Simulation summary

At the r2SCAN level, NbAgS₂ (No. 194) shows an atomic volume of 19 Å3/atom.